With DD-r²SCANH, we obtain for X2-Sc2SiO5 (+1.5% equibiaxial strain in (001), other strain components zero) a theoretical smallest direct gap of 7.421 eV.
Calculations on MgCN2 (P63/mmc) (-1.2% uniaxial strain parallel to [1-100]) with B3LYP yield a theoretical smallest direct gap of 5.745 eV.
With TASK, we obtain for CaGaI3 (C2/m) a theoretical smallest direct gap of 4.275 eV.
Calculations on the (11-20) face of ordered Cd0.8Hg0.2Se (R3m) (thickness t = 8.6 Å) with HSE06 yield a theoretical smallest direct gap of 1.989 eV.
Calculations on ordered Cs0.5K0.5F (R-3m) (in the RbKF2 lattice) with HSE06 yield a theoretical smallest direct gap of 8.023 eV.
Calculations on CoAu3C6N6 (P-31m) with MS1 yield a theoretical smallest direct gap of 3.310 eV.
Calculations on Sr2Mn2OTe2F2 (I4/mmm) (-1.5% uniaxial strain parallel to [110]) with sX-LDA yield a theoretical smallest direct gap of 2.727 eV and a largest spin moment on one atom of 4.659 μB.
Calculations on GeBi2Se4 (R-3m) (at a pressure of 0.5 GPa) with HLE17 yield a theoretical smallest direct gap of 0.960 eV.